Computed values

* RbZn2(BO3)Cl2 [R32], Cl on O's site, in the growth that favours it most: r2SCAN with HSE06 band edges formation energy for EF in the middle of the band gap 1.63 eV
* hexagonal strontium monoaluminate [P63], point defect Sr_i, at the chemical potential limit most favorable to the defect: r2SCAN with HSE06 band edges (remark: further charges may be stable) formation energy for EF in the middle of the band gap -1.01 eV
* chalcopyrite silver gallium ditelluride, point defect H_i, at the chemical potential limit most favorable to the defect: r2SCAN+rVV10 with HSE06 band edges formation energy for EF in the middle of the band gap 1.90 eV
* cubic yttrium(III) oxide [Ia-3], point defect H_i, at the chemical potential limit most favorable to the defect: r2SCAN with HSE06 band edges formation energy for EF in the middle of the band gap 0.86 eV
* La3CuSnSe7 [P63], point defect Mg_Cu, at the chemical potential limit most favorable to the defect: r2SCAN+rVV10 with HSE06 band edges formation energy for EF in the middle of the band gap 0.49 eV
* ordered Mg0.75Cd0.25Te [P-43m], point defect Nd_Cd, at the chemical potential limit most favorable to the defect: r2SCAN+rVV10 with HSE06 band edges (remark: further charges may be stable) formation energy for EF in the middle of the band gap 1.25 eV
* β-vanadia, point defect Ti_V, position 2e, fractional coordinates 0.2, 0.25, 0.4, with the crystal's decomposition phases as atomic reservoirs: r2SCAN+rVV10 with HSE06 band edges formation energy for EF in the middle of the band gap 1.41 eV
* barium disulfide (BaS2) [C2/c], point defect V_S, at the chemical potential limit most favorable to the defect: r2SCAN+rVV10 with HSE06 band edges formation energy for EF in the middle of the band gap 0.94 eV